Compound, Symmetry, Theory, Result
CaNiF6, No. 148, PBEsol+U, "unit-cell volume (hexagonal axes, 24 atoms) 297.1 Å³"
Ti9Sn4O26, No. 141, B3LYP, unit cell volume (156 atoms) 1923 Å³; volume per atom 12.33 Å³